Crystal  Space group  Functional  Remark  Result
Zr2TiNi9  R-3m  DFT (r2SCAN)  -  net moment per formula unit 0.00 μB
BaSnNbN3  P212121  DFT (r2SCAN)  -  total spin moment per formula unit 0.00 μB
CaY2O4  Cmc21  DFT (r2SCAN)  -  magnetic moment 0.00 μB/formula unit
Li3Ti3V5Co8Si8  R3m  DFT (r2SCAN)  -  net magnetic moment 0.00 μB per formula unit
La2O2BrCl  P4mm  DFT (r2SCAN)  -  net magnetic moment per f.u. 0.00 μB
CoPt  Imm2  DFT (PBE)  another spin order may be lower  total magnetic moment 2.19 μB/formula unit
CuCl2  P42/mnm  r2SCAN+rVV10  -  magnetic moment 0.00 μB per formula unit
TiRh  P4/mmm  optB88-vdW  -  total spin moment 0.00 μB per formula unit
Ba2Bi3  I-43d  DFT (r2SCAN)  -  net moment 0.00 μB/formula unit
ScMnCo  Amm2  optB88-vdW  doubtful; another spin order may be lower  total magnetic moment per formula unit 0.73 μB
LaZrN2I  Cmcm  r2SCAN+rVV10  -  net magnetic moment 0.00 μB/formula unit
USbTe  I4/mmm  hybrid DFT (HSE06)  another spin order may be lower  total spin moment 2.77 μB/formula unit
RbSrTiNbO6  Cm  DFT (r2SCAN)  -  magnetic moment per formula unit 0.00 μB
Fe2O3(OH)  P-1  r2SCAN+rVV10  -  total magnetic moment per formula unit 0.00 μB
SrCu3O4  Cmmm  PBEsol+U  doubtful; other calculations of this phase find no net moment  magnetic moment 1.00 μB/formula unit
LiPd2Cu  P4/mmm  DFT (r2SCAN)  -  total spin moment 0.00 μB per formula unit
CoInGe  Pnma  DFT (r2SCAN)  the magnetic order is undecided  total magnetic moment 0.28 μB/formula unit
CeAgSb2  P4/nmm  DFT (PBEsol)  other calculations of this phase find no net moment  magnetic moment 0.52 μB/formula unit
Al2V2O7  C2/c  r2SCAN+D3(BJ)-ATM  -  magnetic moment per formula unit 2.00 μB
full-Heusler MnRh2Ge  -  DFT (PBE)  -  net moment per formula unit 4.74 μB
PrFeO4  C2/c  DFT (r2SCAN)  4f moments left out  total spin moment per formula unit 0.00 μB
La4Y3Pd3  P63mc  DFT (PBE)  -  total magnetic moment 0.00 μB/formula unit
Hf4GaSb3  R3  DFT (r2SCAN)  -  total magnetic moment 0.00 μB per formula unit
Fe6Al5Ge  Cmmm  DFT (PBEsol)  another spin order may be lower  total spin moment per formula unit 3.05 μB